formula, symmetry, theory, bulk modulus [GPa]
Na4Zr2Ge3O12, R-3c, DFT (r2SCAN), 94
YScP, "I4/mmm, No. 139", DFT (r2SCAN), 84